Simulation summary

Compound  Space group  Theory  Result
MnFeCo₂Ni₄  Pmm2  PET-OMat-S (machine-learned potential)  cell volume (Z = 1) 88.90 Å³
Ag₂HgSnTeSe₃  P1  HSE06+D3  conventional cell volume 225.0 Å³; number of atoms in the cell 8
Mg₂ZnS₂Se  Cmc2₁  HSE12  volume of the unit cell 547.5 Å³; number of atoms in the cell 24
Mg₂Mn₂NiAs₃  P6₃/mmc  r²SCAN  unit cell volume 289.0 Å³; number of formula units Z 2
LaYSc₂O₆  P4/mmm  GGA-PBEsol  unit cell volume (10 atoms) 127.5 Å³
mullite-type Bi₂Al₄O₉  -  r²SCAN  volume of the conventional unit cell (Z = 2) 358.2 Å³
CaRh₂GaGe  I4mm  r²SCAN  unit cell volume (10 atoms) 179.9 Å³; volume per atom 17.99 Å³
TlCu₂InCl₆  R-3  LDA  cell volume (hexagonal axes) 757.6 Å³; number of atoms in the cell 30